We ran r2SCAN+rVV10 on HfOBr2 in #44 and found that its theoretical density is 6.04 g/cm3 and its E_coh is 5.39 eV atom⁻¹.

When Pb4TeSe3 in #221 is calculated with rev-vdW-DF2, the elastic Debye temperature θD is 192.5 K.